Formula & Space group & Method & Result \\
\hline
orthorhombic Ti2CSi & Imm2, orthorhombic & HSE06 hybrid DFT & unit cell volume (8 atoms) 96.93 Å³ \\
rhombohedral BeK4As2 & R-3m, rhombohedral & HSE06+D3 & unit cell volume (hexagonal axes, 21 atoms) 670.1 Å³; volume per atom 31.91 Å³ \\
rhombohedral HgPb6S6Se & R3m, rhombohedral & GGA-PBEsol & unit cell volume (hexagonal axes) 1370 Å³; number of atoms in the cell 42 \\
tetragonal VHfN2 & P4/mmm, tetragonal & PET-OMat-S (machine-learned potential) & unit cell volume (4 atoms) 42.10 Å³; volume per atom 10.52 Å³ \\
hexagonal WSnS2Se2 & P-6m2, hexagonal & rVV10 & unit cell volume (6 atoms) 133.3 Å³; volume per atom 22.22 Å³ \\
Ta4AlC3 & P63/mmc & r2SCAN meta-GGA & unit cell volume (16 atoms) 203.4 Å³ \\
cubic ZnNaCs2F6 & Fm-3m, cubic & HSEsol & unit cell volume (40 atoms) 645.9 Å³ \\
tetragonal ordered Sc0.2In0.8N & I4/m, tetragonal & HSE06 hybrid DFT & unit cell volume (20 atoms) 245.4 Å³ \\
tetragonal YTlSe2 & I4/mcm, tetragonal & PET-OMAD-S (machine-learned potential) & unit cell volume 441.0 Å³; number of atoms in the cell 16 \\
tetragonal CuNiTiSi2 & I-4m2, tetragonal & SG4 & unit cell volume 129.2 Å³; number of atoms in the cell 10 \\
tetragonal SnGa2MgN4 & I-42m, tetragonal & PET-OMat-S (machine-learned potential) & unit cell volume (Z = 2) 207.9 Å³; volume per atom 12.99 Å³ \\
monoclinic VCrLaCaO6 & Pc, monoclinic & r²SCAN+U & unit cell volume 226.2 Å³; number of formula units Z 2 \\
trigonal VWNb2C4 & P3m1, trigonal & r2SCAN meta-GGA & unit cell volume 85.71 Å³; number of atoms in the cell 8 \\
tetragonal AlGa3P4 & I-42m, tetragonal & GFN1-xTB (tight binding) & unit cell volume 355.2 Å³; number of formula units Z 2 \\
monoclinic Rb5KBr6 & Cm, monoclinic & PET-OMAD-S+D3(BJ) (machine-learned potential) & unit cell volume (24 atoms) 883.1 Å³ \\
tetragonal CuYBr4 & I41/a, tetragonal & r²SCAN+rVV10 & unit cell volume 619.9 Å³; number of formula units Z 4 \\
La4Ir2I3 & P-3m1 & r²SCAN+rVV10 & unit cell volume 298.0 Å³; number of atoms in the cell 9 \\
tetragonal CrCu2SiSe4 & I-42m, tetragonal & PET-OMat-S (machine-learned potential) & unit cell volume 350.7 Å³; number of atoms in the cell 16 \\
TaC & P63/mmc & PET-OMat-S (machine-learned potential) & unit cell volume 52.79 Å³; number of formula units Z 2 \\
triclinic V2O5 & P-1, triclinic & HSE06+D3 & unit cell volume (7 atoms) 96.75 Å³; volume per atom 13.82 Å³ \\
orthorhombic Ti2La2O7 & Cmc21, orthorhombic & GGA-PBEsol & unit cell volume 547.2 Å³; number of atoms in the cell 44 \\
SrYAl4 & F-43m & r2SCAN meta-GGA & unit cell volume (Z = 4) 519.1 Å³; volume per atom 21.63 Å³ \\
CaGd2ThAs4 & P2/c & r²SCAN+rVV10 & unit cell volume (16 atoms) 418.7 Å³ \\
monoclinic PtNb2 & C2/m, monoclinic & HSE06 hybrid DFT & unit cell volume 100.2 Å³; number of formula units Z 2; volume per atom 16.69 Å³ \\